First-principles data

DFT (r2SCAN) predicts that rhombohedral In5Ga2P3As4 (R3m) has an a of 4.167 angstrom, a lattice parameter c of 71.72 angstrom, a ρ_calc of 5.109 g/cm3 and an avg. NN distance rNN of 2.518 angstrom.